Formula & Symmetry & Functional & Result \\
\hline
GeSe & I4/m & vdW-DF-C09 & unit cell volume 444.4 Å³; number of formula units Z 8 \\
NaMnTiS3 & P-1 & r2SCAN & unit cell volume 474.5 Å³; number of formula units Z 4 \\
C14H15FeNO2 & P2_1 & r²SCAN+rVV10 & unit cell volume (Z = 2) 571.6 Å³ \\
Cs2Zn2O3 & C2/m & r2SCAN & unit cell volume 261.2 Å³; number of atoms in the cell 14 \\